crystal & space group & method & refractive index in the long-wavelength limit & high-frequency dielectric constant ε_∞ & optical constant n at 589 nm & double refraction at long wavelengths & optical birefringence at 589 nm & photon energy hν at the 1 per micron onset of direct absorption [eV] \\
\hline
KPbVCl6 & P312 & r2SCAN+U+rVV10 shifted to the HSE06 gap & 1.82 & 3.33 & 1.90 & 0.091 & 0.137 & 2.48 \\
AgLuOTe & P4/nmm & r2SCAN shifted to the HSE06 gap & 2.85 & 8.10 & 3.29 & 0.093 & 0.128 & 2.00 \\